{"compound": "RbKOs₂O₈", "space_group": "I-4m2", "method": "r²SCAN", "absolute local spin moment on Os including SOC [μB]": 0.30, "net spin magnetic moment including spin–orbit interaction [μB per formula unit]": 1.96}
{"compound": "MnIr₂Ga₈", "space_group": "C2/m", "method": "r²SCAN", "absolute local spin moment on Mn including SOC [μB]": 2.04}
{"compound": "Cs₂PuO₂Cl₄", "space_group": "C2/m", "method": "r2SCAN+rVV10", "absolute local spin moment on Pu including SOC [μB]": 1.49, "net spin magnetic moment including spin–orbit interaction [μB per formula unit]": 1.87}
{"compound": "Re₂SCl₁₂", "space_group": "P2₁/m", "method": "r2SCAN+rVV10", "absolute local spin moment on Re including SOC [μB]": 1.30}
{"compound": "CeEuTe₄", "space_group": "P4mm", "method": "r2SCAN+rVV10", "absolute local spin moment on Ce including SOC [μB]": 0.95, "absolute local spin moment on Eu including SOC [μB]": 6.68, "net spin magnetic moment including spin–orbit interaction [μB per formula unit]": 7.53}
{"compound": "Ac₂Cu₂O₅", "space_group": "C2/m", "method": "r²SCAN", "absolute local spin moment on Cu including SOC [μB]": 0.46}
{"compound": "CdFe₂I₂Br₆", "space_group": "P-3", "method": "r2SCAN+U+rVV10", "absolute local spin moment on Fe including SOC [μB]": 3.82, "absolute local spin moment on I including SOC [μB]": 0.17}
{"compound": "GdCoTeO₆", "space_group": "P-31c", "method": "r2SCAN+U", "absolute local spin moment on Gd including SOC [μB]": 6.85, "net spin magnetic moment including spin–orbit interaction [μB per formula unit]": 6.97}